Computed values

According to DFT-r2SCAN, K2Se2Te in Pmmn has a unit cell volume of 322.1 Å³ and a number of formula units Z of 2. At the DFT-PBEsol level, Hg2SSe5Zn4 in Cm shows a cell volume (Z = 2) of 572.4 Å³. According to DFT-r2SCAN, AlCuGe2P4 in I-4 has a volume of the conventional unit cell (Z = 2) of 310.7 Å³. At the r2SCAN+U level, InLa7Ni8O32 in P1 shows a unit-cell volume (48 atoms) of 608.2 Å³. According to SevenNet-l3i5 (machine-learned potential), BaPb2SnTe4 in P2/m has a conventional cell volume of 296.9 Å³ and a number of formula units Z of 1. According to DFT-PBEsol, C2SeSnTa4 in P-6m2 has a conventional cell volume (Z = 1) of 118.9 Å³ and a volume per atom of 14.86 Å³. According to optB86b-vdW, InP2Se6Tl in P-1 has a cell volume V of 530.8 Å³ and a number of formula units Z of 2. According to DFT-r2SCAN, Al2As4InY in P4/mmm has a cell volume of 171.9 Å³ and a number of atoms in the cell of 8. According to r2SCAN+rVV10, Sc3Te in Cmcm has a unit cell volume (Z = 4) of 376.6 Å³ and a volume per atom of 23.54 Å³. According to DFT-PBEsol, ordered HgSe0.5Te0.5 in R3m has a unit-cell volume (hexagonal axes, 12 atoms) of 379.7 Å³ and a volume per atom of 31.64 Å³. According to DFT-PBEsol, Ag2NiSi in P63/mmc has a unit cell volume of 118.6 Å³, a number of formula units Z of 2 and a volume per atom of 14.83 Å³. According to DFT-PBEsol, ordered Ta0.5Nb0.5W0.5Mo0.5 in Imm2 has a unit cell volume (32 atoms) of 525.3 Å³ and a volume per atom of 16.42 Å³. According to DFT (LDA), O11Pr2Te4 in C2/c has a cell volume V of 994.2 Å³ and a number of atoms in the cell of 68. According to DFT-PBEsol, Be2Cd3STe4 in Cm has a unit cell volume of 535.6 Å³ and a number of formula units Z of 2. According to DFT-r2SCAN, AgO2Rb in Cmcm has a conventional cell volume of 339.5 Å³, a number of atoms in the cell of 16 and a volume per atom of 21.22 Å³. At the EAM (force field) level, CoFe3Ni2 in P3m1 shows a unit cell volume of 68.94 Å³ and a number of atoms in the cell of 6. At the WC level, MgTiH6 in R-3 shows a cell volume (hexagonal axes, 24 atoms) of 195.5 Å³. At the DFT (LDA) level, CdO (cadmium oxide) in Fm-3m shows a volume of the unit cell of 101.7 Å³ and a number of formula units Z of 4. According to DFT-r2SCAN, Pd2Se6V in P-3m1 has a cell volume V of 205.1 Å³ and a number of atoms in the cell of 9. According to PBEsol+D3(BJ)-ATM, Cu3Si (tricopper silicide) in P63/mmc has a volume of the unit cell (Z = 2) of 89.61 Å³. At the PET-MAD-S 1.6 (machine-learned potential) level, ordered Ge0.2Si0.8C in P3m1 shows a unit cell volume (10 atoms) of 106.7 Å³. At the GFN1-xTB (tight binding) level, GeSi5 in Cm shows a unit-cell volume of 576.8 Å³ and a number of formula units Z of 4. According to Stillinger-Weber (force field), CdHg3S4 in P-43m has a volume of the conventional unit cell of 200.5 Å³ and a number of atoms in the cell of 8. According to rigid-ion Morse (force field), Ba2Sn3O8 in C2/m has a volume of the unit cell of 425.1 Å³, a number of formula units Z of 2 and a volume per atom of 16.35 Å³.